{"compound": "Al2 Pt9 V1", "space_group": "P4/mmm", "method": "r2SCAN + SOC", "magnetic anisotropy energy [meV per magnetic atom]": 1.3, "spin magnetisation [T]": 0.07}